First-principles data

compound  space group  theory  remark  heat of formation [eV per atom]
tetragonal PtFe$_4$Mn$_4$  I4/mmm  r²SCAN  doubtful: it includes the strain energy of another functional's geometry  0.20